Simulation summary

formula, space group, case, theory, remark, result, measured
Ni8GeSi2, Immm, -, r2SCAN meta-GGA, -, enthalpy of formation -0.4 eV atom⁻¹, -
MnCrS4, P-6m2, 1 + 1 superlattice, rev-vdW-DF2, -, density of states N(E) averaged over approximately EF ± 0.4 eV 0.338 states/eV per atom; spin polarisation near the Fermi level 62.41 %; maximum spin magnetic moment on a single atom 1.131 μ_B, -
Sc3ZrAl8, R3m, "(0001) facet, Sc termination above Al, Sc, 3 Al and Zr and, on the other side, 3 Al termination above Sc, Al and Zr", r2SCAN meta-GGA, -, averaged surface energy E_surf 1.47 J m-2; mean surface stress (fxx + fyy)/2 (tension positive) 1.7 N/m, -
Ba3RuO7, P4/mbm, -, r2SCAN meta-GGA, -, reflection dip wavelength λ_dip 410 nm; reflectance at the dip 11 %, -
pyrite-type manganese diselenide, Pa-3, -, PBE+U, -, cell length a 6.533 angstrom, a = 6.42 Å (pyrite)
Ti5CrMn4, P4/mmm, -, r2SCAN meta-GGA, -, dNN(Ti–Mn) 2.60 angstrom; dNN(Ti–Cr) 2.67 angstrom, -
BaIn4Sb2, C2/m, "(010) surface, 5.1 Å film", HSE06 hybrid DFT, -, density of states N(E) averaged over approximately EF ± 0.2 eV 0.361 states/eV per atom, -
Ca2FeOsO6, R32, -, "r²SCAN+U with independent particles and r²SCAN+U's gap, where absorption reaches 1 per μm", "by direct transitions alone, 0.05 eV above the indirect gap", photon energy at α = 1 × 10⁴ cm⁻¹ 1.33 eV, -